Calculated properties

* Ti4Sc2O11 (#9): r2SCAN total magnetic moment 0.00 μB/formula unit
* PuHI2 (#160): r2SCAN+rVV10 magnetic moment 0.00 μB/formula unit
* MoS2 (Imm2): PBE net moment 0.00 μB/formula unit
* Fe3SrBa2O9 (#164): r2SCAN (remark: another spin order may be lower) total spin moment 11.99 μB/formula unit
* Pd6Ni6Y (#71): r2SCAN magnetic moment per formula unit 5.42 μB
* SrTlCsTe3 (#63): PBE magnetic moment per formula unit 0.00 μB
* GaAlNi8Fe6 (#65): PBEsol (remark: another spin order may be lower) total magnetic moment 18.42 μB/formula unit
* Ni3HgO4 (#166): r2SCAN+U total spin moment per formula unit 0.00 μB
* LuSr4Ba11O16 (#139): r2SCAN0 total magnetic moment 0.00 μB per formula unit
* VAuO2 (#166): PW91 (remark: doubtful: it relaxed to a cell whose proportions differ from the given one's by over 8%; another spin order may be lower) magnetic moment per formula unit 1.10 μB
* Hg5Te4S (#82): r2SCAN+rVV10 total magnetic moment 0.00 μB/formula unit
* TiTa2HfO8 (#10): r2SCAN+rVV10 (remark: another spin order may be lower) net magnetisation per formula unit 1.95 Bohr magnetons
* Li6Au2Zn (P-3m1): r2SCAN net moment 0.00 μB/formula unit
* SnIn2Br6 (#14): r2SCAN+rVV10 total magnetic moment per formula unit 0.00 μB
* Hf3SeS (#129): r2SCAN+D4 magnetic moment per formula unit 0.00 μB
* Rb2CeNpS6 (Fm-3m): r2SCAN+rVV10 magnetic moment 0.00 μB per formula unit
* Li2FeGaO4 (Pmn21): r2SCAN magnetic moment 0.00 μB per formula unit
* Sc8Zr4Co2RuSnSi2 (Immm): r2SCAN magnetic moment 0.00 μB per formula unit
* Na2Cu(CO3)(SO4) (P21/m): r2SCAN+U net magnetic moment 1.00 μB/formula unit
* VHf2S2Se4 (#156): r2SCAN+D3(BJ) (remark: another spin order may be lower) net magnetic moment 1.05 μB/formula unit
* RuOCl2F (#71): r2SCAN+rVV10 net moment 0.00 μB/formula unit
* Al3C2N (P2/m): r2SCAN magnetic moment 0.00 μB/formula unit
* Co(OH)F (Pmn21): r2SCAN+rVV10 magnetic moment 0.00 μB per formula unit
* Co2NiSb3 (P63/mcm): r2SCAN (remark: the magnetic order is undecided) total spin moment 0.00 μB per formula unit
* sodium gadolinium sulfide (#166): PBEsol magnetic moment 0.00 μB per formula unit
* ScTi2Sn (Cmcm): PBEsol magnetic moment 0.00 μB/formula unit
* Co4FeZr (#216): PBEsol magnetic moment 7.45 μB/formula unit
* Fe7O8 (#2): r2SCAN+U magnetic moment 6.0 μB per formula unit
* VLa3N5 (#140): r2SCAN magnetic moment per formula unit 0.98 μB
* Fe7InCN (P42/mmc): PBEsol (remark: another spin order may be lower) magnetic moment 10.37 μB per formula unit
* MgRh31 (Pm-3m): r2SCAN magnetic moment 0.00 μB per formula unit
* Pt6Ni5V (#65): r2SCAN magnetic moment 4.47 μB per formula unit